{"compound": "Na4Y3BiTe8", "space_group": "No. 166", "method": "r2SCAN+rVV10", "hull distance [meV per atom]": 4, "cohesive energy E_c [eV/atom]": 3.85, "theoretical density [g cm⁻³]": 5.24, "DFT+SOC formation energy [eV/atom]": -1.316}
{"compound": "Cu6OF11", "space_group": "No. 1", "method": "r²SCAN", "hull distance [meV per atom]": 38, "cohesive energy E_c [eV/atom]": 3.68, "theoretical density [g cm⁻³]": 5.01}
{"compound": "Rb2NpCl6", "space_group": "Fm-3m", "method": "r2SCAN+rVV10", "hull distance [meV per atom]": 6, "cohesive energy E_c [eV/atom]": 3.94, "theoretical density [g cm⁻³]": 3.80, "DFT+SOC formation energy [eV/atom]": -2.328}
{"compound": "Fr2CdTe2", "space_group": "No. 72", "method": "r2SCAN+rVV10", "hull distance [meV per atom]": 0.0, "theoretical density [g cm⁻³]": 5.80, "DFT+SOC formation energy [eV/atom]": -1.039}
{"compound": "Na2NiBr4", "space_group": "No. 65", "method": "r2SCAN+U+rVV10", "hull distance [meV per atom]": 41, "theoretical density [g cm⁻³]": 3.76}
{"compound": "SrLa2Sc2O7", "space_group": "No. 139", "method": "r²SCAN", "hull distance [meV per atom]": 42, "cohesive energy E_c [eV/atom]": 6.78, "theoretical density [g cm⁻³]": 5.52}
{"compound": "Ag3InF6", "space_group": "No. 167", "method": "r²SCAN", "hull distance [meV per atom]": 33, "cohesive energy E_c [eV/atom]": 3.43, "theoretical density [g cm⁻³]": 5.83}
{"compound": "AgCuSO4", "space_group": "No. 82", "method": "r²SCAN", "hull distance [meV per atom]": 104, "cohesive energy E_c [eV/atom]": 3.95, "theoretical density [g cm⁻³]": 4.76}
{"compound": "C6H16Cl2N12O", "space_group": "No. 36", "method": "r2SCAN+rVV10", "hull distance [meV per atom]": 20, "cohesive energy E_c [eV/atom]": 4.36, "theoretical density [g cm⁻³]": 1.67}
{"compound": "Cs2AgCrBr6", "space_group": "No. 225", "method": "r2SCAN+U+rVV10", "hull distance [meV per atom]": 3, "theoretical density [g cm⁻³]": 4.93}
{"compound": "K4Pu3TiTe8", "space_group": "No. 166", "method": "r2SCAN+rVV10", "hull distance [meV per atom]": 16, "cohesive energy E_c [eV/atom]": 3.82, "theoretical density [g cm⁻³]": 5.80}
{"compound": "Ca2HfSnN4", "space_group": "No. 10", "method": "r²SCAN", "hull distance [meV per atom]": 46, "cohesive energy E_c [eV/atom]": 5.28, "theoretical density [g cm⁻³]": 6.87, "DFT+SOC formation energy [eV/atom]": -1.162}
{"compound": "NaPr3Ge4O13", "space_group": "No. 2", "method": "r²SCAN", "remark": "4f levels left out", "hull distance [meV per atom]": 0.0, "theoretical density [g cm⁻³]": 5.55}
{"compound": "Ce2AcCuN4", "space_group": "No. 63", "method": "r²SCAN", "hull distance [meV per atom]": 0.0, "cohesive energy E_c [eV/atom]": 5.63, "theoretical density [g cm⁻³]": 8.41, "DFT+SOC formation energy [eV/atom]": -1.313}
{"compound": "CsThBr5", "space_group": "No. 15", "method": "r2SCAN+rVV10", "hull distance [meV per atom]": 82, "cohesive energy E_c [eV/atom]": 4.04, "theoretical density [g cm⁻³]": 4.73, "DFT+SOC formation energy [eV/atom]": -1.964}
{"compound": "barium monofluorophosphate (BaPO3F)", "space_group": "No. 14", "method": "r²SCAN", "hull distance [meV per atom]": 0.0, "cohesive energy E_c [eV/atom]": 5.59, "theoretical density [g cm⁻³]": 4.34}